Calculated properties

Formula & Space group & System & Method & Remark & Result & experiment \\
\hline
trigonal Sn$_2$Bi$_2$Te$_5$ & P-3m1 & - & HSE06 with spin–orbit coupling & - & intrinsic electrical conductivity divided by the relaxation time at room temperature 2.1 ×10¹⁸ per Ω m s; intrinsic electrical conductivity divided by the relaxation time at 600 K 5.9 ×10¹⁸ per Ω m s; intrinsic electrical conductivity divided by the relaxation time at 900 K 9.5 ×10¹⁸ per Ω m s & - \\
monolayer MoTe2 on Cu(110) & - & - & r2SCAN+rVV10 with HSE06 band edges & this method failed a lab check: a barrier's change between two contacts, against spectra & barrier height Φ$_{Bn}$ 0.492 eV; barrier height Φ$_{Bp}$ 0.884 eV & - \\
tetragonal Sn$_3$O$_4$ & P4$_2$/mbc & F$_{\mathrm{O}}$ defect, Wyckoff site 8g, x = 0.33, y = 0.83, z = 0.25 & hybrid DFT (HSE06) & - & (1+/1-) CTL above the VBM 1.71 eV; (1+/1-) CTL below the CBM 0.64 eV & - \\
C17H13NO & P-1 & - & r2SCAN+rVV10 & - & E$_{form}$ -0.07 eV/atom & - \\
monoclinic Y$_4$C$_7$ & P2$_1$/c & - & r2SCAN with spin–orbit coupling & The undoped crystal's own electrons and holes change the coefficient by 10 μV/K or more up to 10¹⁹ per cm³ at 300 K, up to 10²⁰ at 600 K and up to 10²⁰ at 900 K, and the second set's often at heavier doping and lower temperature too. Those values, of which some even have their sign reversed, hang on the gap, and on giving electrons and holes the same relaxation time. r2SCAN usually makes a gap too narrow. HSE06 gives these bands a gap of 0.33 eV & thermopower S (undoped, best-conducting direction, 300 K) -134 μV/K; thermopower S (undoped, best-conducting direction, 600 K) -113 μV/K; thermopower S (undoped, best-conducting direction, 900 K) -110 μV/K; Seebeck coefficient α without doping (second most conductive axis, T = 300 K) 88 μV/K; Seebeck coefficient α without doping (second most conductive axis, T = 600 K) 73 μV/K; Seebeck coefficient α without doping (second most conductive axis, T = 900 K) 51 μV/K & - \\
rhombohedral SnTl$_6$Cl$_8$ & R-3 & - & r2SCAN+rVV10 & - & E above hull 41 meV per atom; cohesive energy E$_c$ 3.05 eV/atom; theoretical density 5.82 g/cm^3; ΔH$_f$ (incl. SOC) -1.109 eV/atom & - \\
tetragonal Au$_4$MgSc$_5$ & P4/mmm & - & DFT (r2SCAN) & - & energy width ΔE of the hyperbolic window 0.00 eV; mean interband ε″ (800–2500 nm) 24 & - \\
monoclinic NiRb$_4$O$_4$ & C2/m & neutral V$_{\mathrm{Rb}}$ defect (4-fold site), 36-atom supercell & DFT (PBEsol) & - & density of states N(E) averaged over approximately E$_F$ ± 0.4 eV 0.641 states/eV per atom; spin polarisation in the vicinity of the Fermi level -89.58 %; total spin magnetic moment of the cell 9 μ_B; highest spin magnetic moment among all atomic sites 0.926 μ_B & - \\
NiAmAtO6 & P312 & - & r2SCAN+U & - & resistivity–mean free path product along the worst axis 860 ×10⁻¹⁶ Ω m²; transport spin polarization P$_t$ 98 % & - \\
K2NaInBr6 & P21/c & - & hybrid DFT (HSE06) & - & calculated E$_g$^dir 3.90 eV; calculated band gap with SOC 3.72 eV; calculated SOC-corrected minimum direct gap 3.73 eV & - \\
hexagonal TiS$_2$ & P6$_3$mc & ε$_{biax}$ = +2.4% in the (0001) plane, all other strains zero & HSE12 & - & calculated VBM–CBM gap 1.29 eV & unstrained TiS2 (1T, P-3m1): band gap = 0.17 eV \\
orthorhombic LiS & Fmmm & - & MACE-MPA-0 (machine-learned potential) & doubtful: it relaxed to a cell whose proportions differ from the given one's by over 8% & mean atomic volume 21.0 Å^3/atom & - \\
Cu2GaAlTe4 & I-42m & at 300 K & r2SCAN+rVV10 & - & a-axis lattice thermal conductivity of a single 100 nm grain 5.7 W/m·K; intragranular κ$_{lat}$ along the b axis (grain size 100 nm) 5.7 W/m·K; lattice thermal conductivity along the c axis within a single 100 nm grain 4.0 W/m·K & - \\
monoclinic In$_2$Li$_2$Te$_3$Se & C2 & - & r2SCAN+rVV10 shifted to the HSE06 gap & - & calculated absorption onset relative to the band gap 0.10 eV; direct-transition absorption onset at α = 10 × 10⁴ cm⁻¹ 2.89 eV; direct optical absorption coefficient α at λ = 589 nm 0.00 per μm; ideal PCE at 0.5 μm absorber thickness (direct transitions only) 15.0 % & - \\
orthorhombic Ir$_3$La$_2$Ge$_5$ & Ibam & - & DFT (r2SCAN) & - & ε′(633 nm) 6.4; imaginary dielectric function ε$_2$(633 nm) 15 & - \\
La2Au3Ga & Imm2 & - & DFT (r2SCAN) & - & ε′(633 nm) -2.4; imaginary dielectric function ε$_2$(633 nm) 12 & - \\
orthorhombic DyAsS & Pnma & - & DFT (r2SCAN) & - & DOS at E$_F$ 0.006 per eV per atom & - \\
tetragonal PdFr$_2$F$_4$ & P4/mmm & - & DFT (r2SCAN) & - & mean atomic volume 26.2 Å^3/atom & - \\
TeO2 & C2/c & electrons & r2SCAN with spin–orbit coupling & - & peak relaxation-time-normalized power factor at room temperature with S at least 100 μV K⁻¹ in absolute value 7.6 ×10¹⁰ W/(m K² s); peak relaxation-time-normalized power factor at 600 K with S at least 100 μV K⁻¹ in absolute value 28 ×10¹⁰ W/(m K² s) & - \\
P4/nmm LaOF(100) on Fm-3m ThO2(110), fit 2 & - & - & r2SCAN+rVV10 with HSE06 band edges & - & valence band offset E$_v$(film) − E$_v$(substrate) -0.0770 eV; conduction band offset E$_c$(film) − E$_c$(substrate) 0.285 eV & - \\
cubic AlNbTa$_6$ & Pm-3 & - & DFT (r2SCAN) & - & CIE L* 83; a* coordinate in CIELAB color space 0.00; CIE 1976 b* coordinate 6; CIE 1976 a,b chroma 6 & - \\
rhombohedral MnNaCl$_3$ & R-3 & - & r2SCAN with spin–orbit coupling & - & anisotropy constant K -0.15 MJ/m³; magnetocrystalline anisotropy energy -0.11 meV per magnetic atom & - \\
Mg4ZnO5 & C2/m & Al on Mg's site, site 4i at 0.2 0 0.8 & r2SCAN with HSE06 band edges & - & (1+/0) CTL above the VBM 5.36 eV; (1+/0) CTL below the CBM 0.04 eV & - \\
FeCoRh6 & P4/mmm & - & DFT (r2SCAN) & - & ⟨V$_{Bader}$⟩(Fe) 9.9 Å³; ⟨V$_{Bader}$⟩(Co) 10.1 Å³; ⟨V$_{Bader}$⟩(Rh) 14.5 Å³ & - \\
rhombohedral SbSiSe$_3$ & R-3 & - & r2SCAN+rVV10 & - & exfoliation energy normalised by in-plane area 16.4 meV/Å²; energy of exfoliation 64 meV per atom; single-layer ionisation potential 5.58 eV & - \\
Ir3Cd7 & Im-3m & - & DFT (r2SCAN) & - & lattice parameter a 9.441 Å; theoretical density 10.76 g/cm^3; average distance from each atom to its closest neighbor 2.759 Å; minimum first-shell distance around Ir 2.728 Å; longest Ir bond length in the first coordination shell 2.805 Å & - \\
trigonal NpCuTlBr$_6$ & P-31c & - & r2SCAN+U+rVV10 & - & total magnetic moment per atom 0.33 μ_B/atom & - \\
monoclinic Ti$_2$AlSe$_4$ & P2$_1$/m & - & r2SCAN+rVV10 & - & E$_{form}$ -1.19 eV/atom & - \\
orthorhombic In$_4$TlI$_5$ & Immm & neutral Cu$_{\mathrm{i}}$ defect, 30-atom supercell & DFT (r2SCAN) & - & calculated widest gap in the density of states around E$_F$ 1.606 eV; calculated E$_{LUMO}$ − E$_{HOMO}$ 0.000 eV & - \\
rhombohedral SnPd$_2$Sr & R-3m & - & DFT (PBEsol) & - & mean atomic volume 23.4 Å^3/atom & - \\
monoclinic Ba$_6$P$_2$NBr$_3$ & C2/m & - & r2SCAN+rVV10 & - & mean atomic volume 34.1 Å^3/atom & - \\
Lu2BiTe & R-3m & - & DFT (PBEsol) & - & softest optical mode frequency at q = 0 (negative if unstable) 84.93 cm^-1 & - \\